Simulation summary

SCAN run on magnesiochromite (magnesium chromite) finished: spin moment of Cr = 2.39 μB [measured: ordered moment = 2.63 μB (for Cr, 4.2 K)]